Calculated properties

Task: estimate the PBE result for AlLi9 (P4/mmm, #123).
Answer: unit-cell volume 189.3 Å³, number of formula units Z 1 and volume per atom 18.93 Å³

Q: What does r²SCAN+rVV10 give for GeSi2 (Pbam)?
A: The unit-cell volume is 512.9 Å³, the number of atoms in the cell is 24 and the volume per atom is 21.37 Å³.

Task: estimate the PBEsol result for O8PbSi2Sn (Cmm2, #35).
Answer: unit-cell volume (24 atoms) 247.0 Å³

Task: estimate the r2SCAN result for Rh3WZn2 (P4/mmm, #123).
Answer: unit-cell volume (6 atoms) 82.50 Å³

Q: What does r²SCAN+U give for Ni2SiO4 (Pnma)?
A: The unit-cell volume is 284.2 Å³ and the number of atoms in the cell is 28.

Q: What does PET-MAD-S 1.6+D3(BJ) (machine-learned potential) give for Fr4AuBr3 (Cmmm) (remark: doubtful: it relaxed to a cell whose proportions differ from the given one's by over 8%)?
A: The unit-cell volume (Z = 2) is 767.7 Å³ and the volume per atom is 47.98 Å³.

Task: estimate the PBEsol result for AsCuLa (Cmcm, #63).
Answer: unit-cell volume 249.2 Å³ and number of formula units Z 4

Q: What does vdW-DF3-opt1 give for AgInSn (F-43m)?
A: The unit-cell volume (Z = 4) is 302.4 Å³.

Task: estimate the PET-MAD-S 1.6+D3(BJ) (machine-learned potential) result for RhSnV (F-43m, #216).
Answer: unit-cell volume 215.2 Å³, number of atoms in the cell 12 and volume per atom 17.94 Å³

Task: estimate the r2SCAN result for skutterudite As3Rh.
Answer: unit-cell volume (32 atoms) 614.1 Å³

Q: What does r2SCAN give for Ca2RuPtN (P4/mmm)?
A: The unit-cell volume (5 atoms) is 89.35 Å³ and the volume per atom is 17.87 Å³.

Task: estimate the PBEsol result for cubic Ge2In2O7.
Answer: unit-cell volume (Z = 8) 931.5 Å³

Task: estimate the HSE06 result for WO3 (P4/nmm).
Answer: unit-cell volume (8 atoms) 111.0 Å³

Task: estimate the Hartree-Fock result for CdMgSb4Si2 (I-4, #82).
Answer: unit-cell volume (16 atoms) 505.8 Å³

Q: What does r2SCAN give for Ag2RaSiTe4 (I222, #23)?
A: The unit-cell volume is 542.2 Å³ and the number of formula units Z is 2.

Q: What does PET-OMat-S (machine-learned potential) give for InNi2PdSb (P3m1, #156)?
A: The unit-cell volume is 84.29 Å³, the number of formula units Z is 1 and the volume per atom is 16.86 Å³.

Q: What does HSE06 give for Fe2O6W (P42/mnm, #136)?
A: The unit-cell volume is 191.5 Å³, the number of atoms in the cell is 18 and the volume per atom is 10.64 Å³.

Q: What does r²SCAN+D4 give for Cu2RbS4V (Ama2, #40)?
A: The unit-cell volume is 716.5 Å³ and the number of formula units Z is 4.

Task: estimate the r²SCAN+rVV10 result for CuNbTe2 (P21/m, #11).
Answer: unit-cell volume 178.2 Å³ and number of atoms in the cell 8

Q: What does PET-OMat-S (machine-learned potential) give for Ru2CoNiSi8 (P2/m)?
A: The unit-cell volume (12 atoms) is 170.2 Å³.

Task: estimate the PBEsol result for Y6P3TeS2 (C2/m).
Answer: unit-cell volume (24 atoms) 540.3 Å³ and volume per atom 22.51 Å³

Task: estimate the PBE result for ZrNiGe2 (Pmn21).
Answer: unit-cell volume (Z = 2) 132.0 Å³

Q: What does r2SCAN give for Ag2BaO4Si (I-42m, #121)?
A: The unit-cell volume is 235.0 Å³, the number of atoms in the cell is 16 and the volume per atom is 14.69 Å³.

Q: What does r2SCAN give for B2LaNi8Zr (P6/mmm, #191)?
A: The unit-cell volume is 146.0 Å³, the number of formula units Z is 1 and the volume per atom is 12.17 Å³.

Task: estimate the r²SCANh result for Sr2ZrSnO6 (Pm).
Answer: unit-cell volume (10 atoms) 183.4 Å³

Q: What does r²SCAN+SOC give for In4P3Sb (Amm2, #38)?
A: The unit-cell volume is 447.5 Å³ and the number of formula units Z is 2.

Task: estimate the PET-MAD-S 1.6 (machine-learned potential) result for HgPbTe2 (R-3m, #166).
Answer: unit-cell volume (hexagonal axes) 380.4 Å³ and number of atoms in the cell 12

Q: What does PET-OMat-S (machine-learned potential) give for CoPt8 (I4/mmm, #139)?
A: The unit-cell volume (18 atoms) is 273.5 Å³.

Task: estimate the PET-OMat-S (machine-learned potential) result for CuScTi (P-62m, #189).
Answer: unit-cell volume (Z = 3) 160.2 Å³

Task: estimate the r2SCAN result for Ni2Si2Sm (I4/mmm, #139).
Answer: unit-cell volume 152.4 Å³ and number of atoms in the cell 10

Q: What does PBEsol give for B4FeRe (Pmma, #51)?
A: The unit-cell volume is 99.36 Å³ and the number of atoms in the cell is 12.

Q: What does PET-OMat-S+D3(BJ) (machine-learned potential) give for CdSe2Zn (Pmc21, #26)?
A: The unit-cell volume is 204.4 Å³, the number of atoms in the cell is 8 and the volume per atom is 25.54 Å³.